First-principles data

HSE06+D3(BJ) predicts that C6H12N2S4 (P-1, no. 2) (at 1 GPa) has a computed smallest direct gap of 1.296 eV and a hole mass (harmonic mean over directions) of 1.925 m_e.
revM11 gives Ag2HgBr2I2 (P1, no. 1) a computed smallest direct gap of 6.689 eV.
rMS-RPBEl predicts that a BiTeS(010) slab (C2/m, no. 12) (4.3-Å-thick slab) has a computed smallest direct gap of 0.561 eV.
DFT-PBEsol gives Sc2As2Se3Te3 (Pm, no. 6) (at 4 GPa) (remark: doubtful: the gap is so narrow that the bands may be crossed or inverted) a computed smallest direct gap of 0.219 eV.
DFT-HSE06 gives KBa2BiO5 (Immm, no. 71) (under biaxial strain of -3% in the (010) plane, other dimensions fixed) a computed smallest direct gap of 3.354 eV.
DFT-HSE06 gives Cd2Hg4Se3S3 (P1, no. 1) (+2% biaxial strain parallel to (010)) a computed smallest direct gap of 0.524 eV, an energy relative to the unstrained cell of 6.134 meV/atom and a mean in-plane stress, positive in tension of 1.901 GPa.
rVV10 predicts that CaGe3S4 (Pm, no. 6) (+1.2% biaxial strain parallel to (010)) has a computed smallest direct gap of 0.805 eV.
DFT (LDA) predicts that LiCdSeCl (R3m) has a computed smallest direct gap of 1.305 eV.
rVV10 gives InGaBi2S2 (Cm) (+1.12% shear strain between [001] and [010]) (remark: doubtful: the gap is so narrow that the bands may be crossed or inverted) a computed smallest direct gap of 0.133 eV.
GW (G0W0 from HSE06) predicts that PbSiO4 (F-43m, no. 216) has a computed smallest direct gap of 4.495 eV.
PBEsol+D3(BJ) predicts that AuTePSe (R3m, no. 160) (remark: doubtful: the gap is so narrow that the bands may be crossed or inverted) has a computed smallest direct gap of 0.161 eV.
HSE06+D3(BJ) gives a sheet of RhPoAt (C2/m) (2 layers) a computed smallest direct gap of 1.237 eV.